formula  space group  functional  result
LiHf2TiN4  I-4m2  r²SCAN  unit cell volume (16 atoms) 168.6 Å³
Zn₂PI  R3̄m  GGA-PBEsol  unit cell volume (hexagonal axes, Z = 3) 243.6 Å³